Computed values

Crystal; Space group; System; Functional; Remark; Result
NaLaAuSb; F-43m; -; DFT (PBEsol); -; "lowest ω_opt(Γ) (< 0 if imaginary) 53.80 cm-1; directionally averaged lattice thermal conductivity κL at room temperature 0.567 W/(m K); directionally averaged lattice thermal conductivity at room temperature without isotope scattering 0.567 W/(m K)"
ZrHfS3Te; P3m1; +1% biaxial strain in the (0001) plane, other dimensions held; r²SCAN+rVV10; -; lowest ω_opt(Γ) (< 0 if imaginary) 17.65 cm-1
TiReS3Se; No. 156; -; rVV10; -; lowest ω_opt(Γ) (< 0 if imaginary) 29.53 cm-1
silicon dioxide; No. 141; on the lattice of GeO2; DFT (r2SCAN); doubtful: two programs disagree under PBEsol; lowest ω_opt(Γ) (< 0 if imaginary) 210.6 cm-1
InB3N4; P-43m; at 12 GPa; DFT (PBEsol); -; "lowest ω_opt(Γ) (< 0 if imaginary) 275.2 cm-1; directionally averaged lattice thermal conductivity κL at room temperature 27.95 W/(m K); directionally averaged lattice thermal conductivity at room temperature without isotope scattering 28.40 W/(m K)"
Mg2ZnSSe2; No. 44; -; DFT (r2SCAN); -; "lowest ω_opt(Γ) (< 0 if imaginary) 74.29 cm-1; average high-frequency dielectric constant 4.651; zero-frequency electronic refractive index (directional average) 2.157"
Na2GeBr2Cl2; No. 65; +3% uniaxial strain along [010], other dimensions held; DFT (r2SCAN); -; "lowest ω_opt(Γ) (< 0 if imaginary) -39.82 cm-1; average high-frequency dielectric constant 3.401; zero-frequency electronic refractive index (directional average) 1.844"
LuRuIn5; No. 123; -; PET-MAD-S 1.6 (machine-learned potential); -; lowest ω_opt(Γ) (< 0 if imaginary) 67.95 cm-1
Sc3InN4; Pm-3m; -; DFT (r2SCAN); -; "lowest ω_opt(Γ) (< 0 if imaginary) 167.2 cm-1; directionally averaged lattice thermal conductivity κL at room temperature 20.47 W/(m K); directionally averaged lattice thermal conductivity at room temperature without isotope scattering 20.50 W/(m K)"
LiBiF4; No. 141; -; HSE12s; -; lowest ω_opt(Γ) (< 0 if imaginary) -170.9 cm-1
NaZnAs; No. 186; -; DFT (PBEsol); -; lowest ω_opt(Γ) (< 0 if imaginary) 86.57 cm-1
HfSn3S3Se5; P3m1; +1.5% uniaxial strain along [11-20], other dimensions held; r²SCAN+D3(BJ); -; lowest ω_opt(Γ) (< 0 if imaginary) 13.99 cm-1